{"formula": "CdTeMoO6", "sg": "P-421m", "case": "two-dimensional crystal, 1L nanosheet", "xc": "PBE+D3(BJ)", "remark": "doubtful", "mh* (harmonic average over directions) [mₑ]": 7.980}